Simulation summary

We ran a calculation of the electrons' pair interaction (RPA screening on LDA's bands) on Sc₃AsTe₂ (R3̄m, No. 166) and found that its Coulomb parameter μ is 0.38.